DFT results

DFT-r2SCAN run on EuCl2F (No. 15) finished: field gradient Vzz (Cl) = -6.84 ×10²¹ V/m², field gradient's asymmetry (Cl) = 0.25, quadrupole coupling size (Cl) = 13.5 MHz, highest NQR line (Cl) = 6.82 MHz, field gradient Vzz (F) = 4.62 ×10²¹ V/m², field gradient's asymmetry (F) = 0.02
DFT-r2SCAN run on Y2MgPd3Ge4 (No. 115) finished: field gradient Vzz (Y) = 5.43 ×10²¹ V/m², field gradient's asymmetry (Y) = 0.23, field gradient Vzz (Mg) = -0.28 ×10²¹ V/m², field gradient's asymmetry (Mg) = 0.00, quadrupole coupling size (Mg) = 1.34 MHz, highest NQR line (Mg) = 0.403 MHz